{"compound": "a-In0.74Si0.18Sn0.08O1.63", "method": "r2SCAN+rVV10", "remark": "a learned potential made the glass", "optical relative permittivity ε_opt": 3.98, "static dielectric constant": 16.1}
{"compound": "monoclinic sodium silver gadolinium bromide (Na2AgGdBr6)", "space_group": "C2", "method": "r2SCAN+rVV10", "hull distance [meV/atom]": 21, "cohesion energy [eV atom⁻¹]": 3.50, "crystal density [g/cm3]": 4.44}
{"compound": "Zr3NbGa2C2", "space_group": "P3m1", "system": "(11-20) surface, 6.5 Å film", "method": "r2SCAN meta-GGA", "work function φ [eV]": 3.00}
{"compound": "orthorhombic InAsS3", "space_group": "Pnma", "method": "r2SCAN+rVV10", "specific heat c_v at 298 K [J/(g K)]": 0.400}